DFT results

When TmNi4Au (space group F-43m) is calculated with r2SCAN, the mean-field ordering temperature excluding 4f moments is 203 K, the Weiss constant θ without 4f-electron moments is 203 K and the energy width of the spin-wave spectrum is 507 meV.
When Ge3Si (space group P2_1/m) (+1% biaxial strain in the (001) plane) is calculated with CHGNet 0.3.0 (machine-learned potential), the cell volume per atom is 23.0 Å^3/atom.
We ran r2SCAN shifted to the HSE06 gap on KCdBO3 (space group P6_3/mmc) and found that its n∞ is 1.72, its ε∞ is 2.97, its index of refraction at 589 nm is 1.74, its long-wavelength Δn is 0.020, its Δn at 589 nm is 0.023 and its Abbe number is 49.
We ran r2SCAN on intermetallic YRh2Ga (space group Fm-3m) and found that its interband part of Im ε(ω) at a photon energy of 3 eV is 13 and its interband part of Im ε(ω) at a photon energy of 5 eV is 8.4.
When intermetallic Ca2Ag3GaSn4 (space group P-4m2) is calculated with r2SCAN, the partial DOS of Ca 3d states at EF per eV and Ca atom is 0.17, the partial DOS of Ag 4d states at EF per eV and Ag atom is 0.047, the partial DOS of Ga 4s states at EF per eV and Ga atom is 0.069, the partial DOS of Ga 4p states at EF per eV and Ga atom is 0.064, the partial DOS of Sn 5s states at EF per eV and Sn atom is 0.046 and the partial DOS of Sn 5p states at EF per eV and Sn atom is 0.30.
When sulfur at the oxygen position (SO) in Nd(IO3)3 (space group P2_1/c) (site 4e at 0.33 0.59 0.88) is calculated with DD-RSH-CAM (remark: 4f levels left out), the (4+/3+) level relative to the valence band maximum is 2.14 eV, the (4+/3+) level's depth below the conduction band minimum is 4.17 eV, the (3+/0) level relative to the valence band maximum is 2.41 eV and the (3+/0) level's depth below the conduction band minimum is 3.90 eV.
When ScHf4MoTc2O (space group P4/mmm) is calculated with r2SCAN, the formation energy is -0.91 eV/atom.
We ran r2SCAN+SOC on the francium mercury chloride Fr2HgCl4 (space group I4/mmm) and found that its valence-band spin splitting is 0.00 meV, its valence-band spin-splitting strength αv is 0.00 eV Å, its energy separation of the spin-split conduction bands is 0.00 meV and its conduction-band spin-splitting coefficient α is 0.00 eV Å.
When C10H8N8 (space group P-1) is calculated with r2SCAN+SOC, the valence-band spin splitting is 0.00 meV, the valence-band spin-splitting strength αv is 0.00 eV Å, the energy separation of the spin-split conduction bands is 0.00 meV and the conduction-band spin-splitting coefficient α is 0.00 eV Å.
We ran r2SCAN on the (211) face of eta-Ti3NiAl2N (no spin) and found that its surface energy γ is 2.38 J/m2.
We ran r2SCAN on intermetallic MgHf3Fe8 (space group R3m) and found that its single-crystal elastic constant C11 is 253 GPa, its single-crystal elastic constant C12 is 80.5 GPa, its single-crystal elastic constant C13 is 68.0 GPa, its single-crystal elastic constant C33 is 255 GPa, its single-crystal elastic constant C44 is 72.0 GPa and its single-crystal elastic constant C14 is -16.3 GPa.
We ran r2SCAN on the lanthanum aluminum germanide La3Al2Ge4 (space group C2/m) and found that its partial DOS of La 5d states at EF per eV and La atom is 0.43, its partial DOS of La 4f states at EF per eV and La atom is 0.14, its partial DOS of Al 3p states at EF per eV and Al atom is 0.22, its partial DOS of Ge 4s states at EF per eV and Ge atom is 0.077 and its partial DOS of Ge 4p states at EF per eV and Ge atom is 0.22.
When intermetallic MnPt5Ga (space group P4/mmm) is calculated with r2SCAN, the theoretical fundamental gap including spin–orbit effects is 0.00 eV.
When the barium calcium indium nitride BaCaInN (space group Cmcm) is calculated with r2SCAN+rVV10, the interband part of Im ε(ω) at a photon energy of 3 eV is 6.7 and the interband part of Im ε(ω) at a photon energy of 5 eV is 4.1.
We ran PBEsol on the titanium copper antimonide Ti2CuSb3 (space group P-4m2) and found that its net magnetic moment μ is 0.00 μB per atom.
When the copper tantalum germanide CuTaGe (space group I4/mmm) is calculated with PBEsol, the C33 is 268.4 GPa, the C44 is 78.27 GPa, the bulk resistivity × MFP, directional mean is 24.64 10⁻¹⁶ Ω m², the ρλ perpendicular to the c-axis is 22.41 10⁻¹⁶ Ω m², the VRH Poisson's ratio is 0.313 and the aggregate compressional wave velocity VP is 4.981 km/s.
We ran WC on CaAl2Te4 (space group P4/nbm) (+0.5% biaxial strain in the (001) plane) and found that its strain energy is 0.205 meV atom⁻¹ and its mean in-plane stress σ∥ (positive = tensile) is 0.297 GPa.
When Mg5MnSe6 (space group C2/m) is calculated with r2SCAN shifted to the HSE06 gap, the n∞ is 2.47, the ε∞ is 6.11, the index of refraction at 589 nm is 2.60, the long-wavelength Δn is 0.004, the Δn at 589 nm is 0.007 and the direct absorption edge (α = 1 μm⁻¹) is 3.20 eV.
When Na5IO4Cl2 (space group Amm2) is calculated with r2SCAN+SOC, the valence-band spin splitting is 0.00 meV, the energy separation of the spin-split conduction bands is 52 meV and the conduction-band spin-splitting coefficient α is 0.24 eV Å.
When C11H10Cl2N4OZn (space group Fdd2) is calculated with r2SCAN+rVV10 (remark: without LO-TO splitting), the highest phonon wavenumber at q = 0 (without LO–TO splitting) is 3403 cm-1.
When the ytterbium hafnium hydride YbHf2H7 (space group I4mm) is calculated with r2SCAN, the average QTAIM atomic volume of Yb is 13.8 Å³, the average QTAIM atomic volume of Hf is 13.4 Å³ and the average QTAIM atomic volume of H is 6.4 Å³.
When the lithium niobium iodide LiNbI6 (space group C2/m) is calculated with r2SCAN+rVV10, the energy above the ground-state hull is 45 meV atom⁻¹, the cohesion energy is 2.83 eV/atom, the crystal density is 4.99 g/cm³ and the spin-orbit-corrected formation energy per atom is -0.682 eV/atom.
When the cesium lead copper fluoride Cs3Pb2CuF9 (space group C2/m) is calculated with r2SCAN+U, the energy above the ground-state hull is 14 meV atom⁻¹, the crystal density is 5.91 g/cm³ and the spin-orbit-corrected formation energy per atom is -2.559 eV/atom.
We ran r2SCAN+rVV10 with HSE06 band edges on a magnesium vacancy defect (VMg) in magnesium zinc selenide MgZnSe2 (space group Cm) (site 2a at 0 0 0, in the growth that favours it most) and found that its formation energy (EF = Eg/2) is 1.43 eV.
When Sn vacancy in CaSnO3 (space group R-3) (in the growth that favours it most) is calculated with r2SCAN with HSE06 band edges, the defect formation energy of the +3 charge state for EF at the valence band edge is 3.82 eV, the defect formation energy of the +1 charge state for EF at the valence band edge is 5.30 eV, the defect formation energy of the 0 charge state for EF at the valence band edge is 7.24 eV, the defect formation energy of the -3 charge state for EF at the valence band edge is 14.67 eV and the defect formation energy of the -4 charge state for EF at the valence band edge is 18.38 eV.
When ZnZrO3 (space group R3c) is calculated with r2SCAN, the cell volume per atom is 11.7 Å^3/atom.
We ran SCAN on NaHS (space group I4mm) and found that its cell volume per atom is 18.4 Å^3/atom.
We ran r2SCAN on Ca12MgCu5 (space group Immm) and found that its plasma energy ħω_p is 2.64 eV, its root-mean-square Fermi velocity is 3.14 ×10⁵ m/s, its ρλ is 24.4 ×10⁻¹⁶ Ω m², its lowest Drude plasma frequency is 2.51 eV, its max. plasma freq. is 2.72 eV and its resistivity × MFP along the best axis is 23.2 ×10⁻¹⁶ Ω m².
When C9H10N2O4 (space group P-1) is calculated with r2SCAN+rVV10, the C 2p orbital occupancy per atom is 2.7, the barycentre of the filled part of the C 2p band referenced to the valence band edge Ev is -5.16 eV, the H 1s orbital occupancy per atom is 0.7, the barycentre of the filled part of the H 1s band referenced to the valence band edge Ev is -5.83 eV, the O 2p orbital occupancy per atom is 4.5 and the barycentre of the filled part of the O 2p band referenced to the valence band edge Ev is -4.11 eV.
We ran r2SCAN on intermetallic Mo2FeNi3 (space group P6_3/mmc) and found that its Mo 4d orbital occupancy per atom is 5.4, its centre of gravity of the occupied Mo 4d states with respect to the Fermi energy is -2.43 eV, its Fe 3d orbital occupancy per atom is 6.6, its centre of gravity of the occupied Fe 3d states with respect to the Fermi energy is -3.50 eV, its Ni 3d orbital occupancy per atom is 8.7 and its centre of gravity of the occupied Ni 3d states with respect to the Fermi energy is -2.69 eV.
When Cu migration by the vacancy mechanism in Cu(AsF6)F (space group Imma) (charge: 2, path: the easiest) is calculated with HSE06 on a learned potential's paths, the diffusion energy barrier is 1.34 eV.
When a Ti2AlC(0001) (P6_3/mmc)/NaNO3(11-20) (R-3c) stack is calculated with r2SCAN+rVV10 (remark: this method failed a lab check: work of separation), the work of separation is 7.76 J/m2.